In₂NTe (#166) by PET-OMat-S (machine-learned potential) → unit cell volume (hexagonal axes) 251.4 Å³, number of formula units Z 3, volume per atom 20.95 Å³
KBaB₅O₉ (#14) by vdW-DF3-opt2 → conventional cell volume (Z = 4) 783.4 Å³
Ir7Cu (Fm-3m) by GFN1-xTB (tight binding) → conventional cell volume 479.7 Å³, number of atoms in the cell 32
Hf2FeB2 (P4/mbm) by r2SCAN → cell volume V 122.0 Å³, number of atoms in the cell 10
UO₂ (#64) by HSE06 → volume of the unit cell (Z = 4) 162.5 Å³
B2 MgTl (Pm-3m) by r2SCAN → volume of the conventional unit cell (Z = 1) 47.88 Å³, volume per atom 23.94 Å³
InGa₂Al₃Sb₆ (#156) by PBEsol → cell volume V (Z = 1) 357.9 Å³
V₂NiRh (#63) by MACE-MPA-0 (machine-learned potential) → unit cell volume (16 atoms) 208.2 Å³
Ba₂LaTaO₆ (#12) by MACE-MPA-0 (machine-learned potential) → cell volume (Z = 2) 332.2 Å³
Zn₃SeTe₂ (#156) by Stillinger-Weber (force field) → unit cell volume 158.9 Å³, number of formula units Z 1, volume per atom 26.49 Å³
LiNbRuPb (#216) by PBEsol → volume of the conventional unit cell (16 atoms) 256.0 Å³, volume per atom 16.00 Å³
spodiosite-type Ca₂CrO₄Cl by r2SCAN+U → cell volume V (32 atoms) 485.4 Å³